When MgNH (P6/m) is calculated with r2SCAN, the lattice vibrational entropy at 50 K is 1.8 J/(mol K), the lattice vibrational entropy at 100 K is 7.5 J/(mol K), the lattice vibrational entropy at 200 K is 23.4 J/(mol K), the lattice vibrational entropy at 298 K is 39.3 J/(mol K), the lattice vibrational entropy at 600 K is 77.1 J/(mol K) and the lattice vibrational entropy at 1000 K is 109.5 J/(mol K).

We ran r2SCAN on CuPdTeO6 (C2/c) and found that its lattice vibrational entropy at 50 K is 9.0 J/(mol K), its lattice vibrational entropy at 100 K is 36.0 J/(mol K), its lattice vibrational entropy at 200 K is 98.1 J/(mol K), its lattice vibrational entropy at 298 K is 155.7 J/(mol K), its lattice vibrational entropy at 600 K is 287.1 J/(mol K) and its lattice vibrational entropy at 1000 K is 395.1 J/(mol K).

We ran r2SCAN on ytterbium dichloride (YbCl2) (Pbca, #61) and found that its lattice vibrational entropy at 50 K is 18.0 J/(mol K), its lattice vibrational entropy at 100 K is 47.4 J/(mol K), its lattice vibrational entropy at 200 K is 90.6 J/(mol K), its lattice vibrational entropy at 298 K is 118.8 J/(mol K), its lattice vibrational entropy at 600 K is 169.8 J/(mol K) and its lattice vibrational entropy at 1000 K is 207.9 J/(mol K). In the lab, YbCl2 (Pbca) shows a standard entropy of 122.6 J/(mol K) (orthorhombic, 298 K).

We ran r2SCAN+rVV10 on CdZn4Te4S (Imm2) and found that its lattice vibrational entropy at 50 K is 67 J/(mol K), its lattice vibrational entropy at 100 K is 164 J/(mol K), its lattice vibrational entropy at 200 K is 306 J/(mol K), its lattice vibrational entropy at 298 K is 399 J/(mol K), its lattice vibrational entropy at 600 K is 569 J/(mol K) and its lattice vibrational entropy at 1000 K is 696 J/(mol K).

We ran r2SCAN on X1-thulium monosilicate (Tm2SiO5) and found that its lattice vibrational entropy at 50 K is 10.4 J/(mol K), its lattice vibrational entropy at 100 K is 39.2 J/(mol K), its lattice vibrational entropy at 200 K is 99.2 J/(mol K), its lattice vibrational entropy at 298 K is 150.4 J/(mol K), its lattice vibrational entropy at 600 K is 264.8 J/(mol K) and its lattice vibrational entropy at 1000 K is 360.0 J/(mol K).

When ErPdTl (P-62m, #189) is calculated with r2SCAN, the lattice vibrational entropy at 50 K is 26.7 J/(mol K), the lattice vibrational entropy at 100 K is 64.8 J/(mol K), the lattice vibrational entropy at 200 K is 112.5 J/(mol K), the lattice vibrational entropy at 298 K is 141.6 J/(mol K), the lattice vibrational entropy at 600 K is 193.2 J/(mol K) and the lattice vibrational entropy at 1000 K is 231.3 J/(mol K).

We ran r2SCAN+rVV10 on As2Te3O11 (P-1) and found that its lattice vibrational entropy at 50 K is 32 J/(mol K), its lattice vibrational entropy at 100 K is 96 J/(mol K), its lattice vibrational entropy at 200 K is 224 J/(mol K), its lattice vibrational entropy at 298 K is 331 J/(mol K), its lattice vibrational entropy at 600 K is 565 J/(mol K) and its lattice vibrational entropy at 1000 K is 757 J/(mol K).

When TiSi2-type titanium digermanide (TiGe2) is calculated with r2SCAN, the lattice vibrational entropy at 50 K is 5.7 J/(mol K), the lattice vibrational entropy at 100 K is 26.1 J/(mol K), the lattice vibrational entropy at 200 K is 63.9 J/(mol K), the lattice vibrational entropy at 298 K is 90.9 J/(mol K), the lattice vibrational entropy at 600 K is 141.0 J/(mol K) and the lattice vibrational entropy at 1000 K is 178.8 J/(mol K).